Computed values

diplatinum silicide [No. 189]
functional: r2SCAN + spin-orbit coupling
remark: The undoped crystal's own electrons and holes change the coefficient by 10 μV/K or more up to 10²¹ per cm³ at 300 K, up to 10²¹ at 600 K and up to 10²¹ at 900 K, and the second set's often at heavier doping and lower temperature too. Those values hang on the overlap, and on giving electrons and holes the same relaxation time. HSE06 gives these bands no gap
σa/τ (undoped, 300 K): 240 ×10¹⁸ per Ω m s
σa/τ (undoped, 600 K): 240 ×10¹⁸ per Ω m s
σa/τ (undoped, 900 K): 240 ×10¹⁸ per Ω m s
intrinsic electrical conductivity in the c direction divided by the relaxation time at 300 K: 360 ×10¹⁸ per Ω m s
intrinsic electrical conductivity in the c direction divided by the relaxation time at 600 K: 350 ×10¹⁸ per Ω m s
intrinsic electrical conductivity in the c direction divided by the relaxation time at 900 K: 340 ×10¹⁸ per Ω m s

HgCd4Se5 [R3m]
functional: r2SCAN + spin-orbit coupling
remark: The undoped crystal's own electrons and holes change the coefficient by 10 μV/K or more up to 10¹⁸ per cm³ at 600 K and up to 10¹⁹ at 900 K, and the second set's often at heavier doping and lower temperature too. Those values, of which some even have their sign reversed, hang on the gap, and on giving electrons and holes the same relaxation time. r2SCAN usually makes a gap too narrow. HSE06 gives these bands a gap of 0.86 eV
ratio of electrical conductivity to relaxation time at 300 K without doping: 0.00033 ×10¹⁸ per Ω m s
ratio of electrical conductivity to relaxation time at 600 K without doping: 0.053 ×10¹⁸ per Ω m s
ratio of electrical conductivity to relaxation time at 900 K without doping: 0.35 ×10¹⁸ per Ω m s